DFT results

When the (Sr_Zr–Sr_Zr) defect complex in monoclinic zirconium oxide is calculated with r²SCAN (remark: the host may rearrange around Sr_Zr–Sr_Zr(0)), the metastable transition level above valence band (0/-1) is 0.94 eV. When ordered Sr0.8Ca0.2 (#12) is calculated with r²SCAN, the shear modulus is 5.1 GPa, the Young's modulus is 13.4 GPa, the Poisson ratio is 0.32, the density is 2.41 g/cm³, the hydrostatic bulk modulus is 12.5 GPa and the universal anisotropy index is 2.9. We ran r2SCAN+U on Sr3Fe2(SeO3)6 (#167) (at 600 K) and found that its lattice thermal conductivity (a) is 1.4 W/(m K), its lattice thermal conductivity (b) is 1.4 W/(m K) and its lattice thermal conductivity (c) is 1.2 W/(m K). When CsFeAsF6 (#5) is calculated with r2SCAN+U, the field gradient Vzz (As) is -19.3 ×10²¹ V/m², the field gradient's asymmetry (As) is 0.27, the quadrupole coupling size (As) is 145 MHz and the highest NQR line (As) is 73.3 MHz. When TiZnGa2 (#123) is calculated with HSE06, the density of states within about 0.2 eV of the Fermi level is 0.226 states/eV per atom, the mean Fermi velocity is 8.268 10⁵ m/s, the shear modulus (Hill average) is 75.32 GPa, the Young's modulus (Hill average) is 185.2 GPa, the elastic constant C11 is 219.6 GPa and the elastic constant C12 is 56.89 GPa. When I4/mmm HfH2(101) on Pmmn CuTe(001) is calculated with r2SCAN+rVV10, the work of separation is 0.86 J/m², the shortest distance across is 2.53 Å and the contact potential is -0.93 eV. When Bi2OTe2 (#129) is calculated with vdW-DF-cx, the density is 8.22 g/cm³ and the energy above competing phases is 99 meV/atom. We ran r²SCAN on NaCaYF6 (#143) and found that its calculated band gap is 8.61 eV. When Sr7Os4O19 (C2/m) (at 600 K) is calculated with r²SCAN, the lattice thermal conductivity is 1.2 W/(m K), the isotopically pure lattice thermal conductivity is 1.2 W/(m K), the lattice thermal conductivity in 100 nm grains is 1.1 W/(m K), the lattice thermal diffusivity is 0.40 mm²/s, the isochoric heat capacity is 2.99 MJ/(m³ K) and the heat capacity weighted anharmonic linewidth percent of frequency is 6.7. When a V_O center in tritin tetraoxide (#135) (site 8g at 0.33 0.83 0.25, in the growth that favours it most) is calculated with r2SCAN with HSE06 band edges (remark: further charges may be stable), the formation energy with Fermi level in mid gap is 1.36 eV. We ran r2SCAN+rVV10 on MnFeTe2 (P-4m2) and found that its gap slope with pressure is -33.7 meV/GPa, its calculated gap slope with log volume is 0.66 eV, its calculated least direct gap slope with log volume is 0.70 eV, its log moment slope with log volume is 0.20 and its hydrostatic bulk modulus is 19.5 GPa. We ran r2SCAN+rVV10 on ordered Mg0.5Zn0.5Se (#160) and found that its density is 4.25 g/cm³, its energy above competing phases is 32 meV/atom and its cohesive energy is 3.34 eV/atom. When Si on P's site in SrCa4P8 (C2/m) (site 4i at 0.45 0 0.34, in the growth that favours it most) is calculated with r2SCAN with HSE06 band edges (remark: further charges may be stable), the formation energy with Fermi level at valence band top (charge +1) is 0.71 eV and the formation energy with Fermi level at valence band top (charge -1) is 0.94 eV. When Y2SeS2 (#15) is calculated with r2SCAN+rVV10, the volume is 26.2 Å³ per atom. When B6P (R-3m) is calculated with LDA, the formation energy is -0.30 eV per atom. Experimentally, it has a formation enthalpy of -129.7 kJ/mol (298 K, from white phosphorus; uncertainty up to 25 kcal/mol; assumed Debye temperature used, vapour equilibrium). We ran r²SCAN on ScTiB4 (#191) and found that its volume is 9.2 Å³ per atom. When the amorphous TixZr1−xO2 (x = 0.7)/gallium nitride interface is calculated with dielectric-dependent PBE0 (remark: a learned potential made the glass), the calculated insulator gap is 4.609 eV. When LaInPo2 (#38) is calculated with r2SCAN+rVV10 shifted to the HSE06 gap, the refractive index at long wavelengths is 4.79, the electronic permittivity is 22.9, the refractive index at 589 nm is 3.61, the birefringence at long wavelengths is 1.541, the birefringence at 589 nm is 2.511 and the onset of direct absorption at 1 per μm is 0.43 eV. When amorphous Al0.8B0.2O1.5 on AlGaAs2 is calculated with r2SCAN with hybrid band edges (remark: a learned potential made the glass; this method failed its lab check), the electron barrier is 1.812 eV and the hole barrier is 4.135 eV. We ran r²SCAN on Rb2Ge2SbBi (#8) and found that its highest zone-centre vibration of the computed cell is 211.3 cm⁻¹. We ran TASK on Cr4Al3 (#139) (-1.6% biaxial strain in the (001) plane) (remark: doubtful) and found that its density of states within about 0.2 eV of the Fermi level is 0.316 states/eV per atom, its spin polarisation near the Fermi level is 32.21 % and its largest spin moment on one atom is 3.045 μB. When Mg4Sb2N (#139) is calculated with r²SCAN, the states at the Fermi level per eV per atom of its element (Sb 5s) is 0.008, the states at the Fermi level per eV per atom of its element (Sb 5p) is 1.20 and the states at the Fermi level per eV per atom of its element (N 2p) is 0.27. We ran r2SCAN+rVV10 on C8H6AgNO2 (P21/c) and found that its electrons per atom (filled shells, Ag 4d) is 9.8, its band centre from the valence band top (filled shells, Ag 4d) is -2.04 eV, its electrons per atom (filled shells, C 2p) is 2.6, its band centre from the valence band top (filled shells, C 2p) is -5.18 eV, its electrons per atom (filled shells, O 2p) is 4.7 and its band centre from the valence band top (filled shells, O 2p) is -3.27 eV. We ran r²SCAN on Sr2SiO4 (Fddd) and found that its electron Frohlich coupling is 2.35, its electron polaron binding is 137 meV, its electron polaron mass is 0.70 m_e and its mean longitudinal polar phonon is 56 meV. We ran r2SCAN+rVV10 on P-31m Ta2N(10-10) on R-3m CaCN2(01-12) and found that its shortest distance across is 2.14 Å and its interface dipole is 1.81 eV. We ran r2SCAN+rVV10 on In2Sn2Se5 (#12) and found that its distance to the next valence band is 1.34 eV. We ran r²SCAN on an In_Pd center (11-fold site) in Pd2Ge (#157) (1 in 18) and found that its density of states within about 0.4 eV of the Fermi level is 0.210 states/eV per atom. We ran r2SCAN+rVV10 on the cubic carbon(100)/orthorhombic barium titanate (100) interface and found that its shortest distance across is 1.43 Å. We ran r²SCAN on Ba5SrIn6 (#71) and found that its resistivity times mean free path along worst axis is 150 ×10⁻¹⁶ Ω m². When CaIrMnSi2 (#119) is calculated with r²SCAN, the net magnetic moment is 0.54 μB per atom. We ran PBEsol on Fe4IrAl5 (#123) (+1.6% biaxial strain in the (001) plane) and found that its net magnetic moment is 0.26 μB per atom. When tetrabasic lead sulfate (Pb5O4(SO4)) is calculated with r²SCAN, the energy above hull is 0.0 meV/atom, the cohesive energy is 4.25 eV/atom, the density is 7.79 g/cm³ and the formation energy with spin-orbit coupling is -1.321 eV/atom. As measured, it has a density of 8.1047 g/cm³ (monoclinic, single crystal) and a formation enthalpy of -1814 kJ/mol.